At the r2SCAN level, MoAlSi (space group P3212) shows a cell volume of 127.5 Å³ and a number of atoms in the cell of 9. According to r²SCAN+D4, Bi2SO6 (space group Ccce) has a cell volume of 474.7 Å³ and a number of formula units Z of 4.